Simulation summary

Task: estimate the r²SCAN with the coupling to phonons result for Ti8CN7 (Fm-3m, cubic).
Answer: γ (r2SCAN) 23.49 mJ/(mol K²)

Q: What does r²SCAN with the coupling to phonons give for intermetallic ScHf2Sn (Cmcm, orthorhombic)?
A: The γ (r2SCAN) is 8.09 mJ/(mol K²).